DFT results

## MgCrTeO6 [P-31c]
DFT-r2SCAN results
resistivity × MFP, worst axis: 60.0 ×10⁻¹⁶ Ω m²
spin polarization P of the electric current: 100 %

## La12GeSi5 [Immm]
DFT-r2SCAN results
resistivity × MFP, worst axis: 59.3 ×10⁻¹⁶ Ω m²

## NbNiRhIr [Pmmm]
DFT-r2SCAN results
resistivity × MFP, worst axis: 18.7 ×10⁻¹⁶ Ω m²
spin polarization P of the electric current: -29 %

## HfZr6Ti [Amm2]
DFT-r2SCAN results
resistivity × MFP, worst axis: 17.0 ×10⁻¹⁶ Ω m²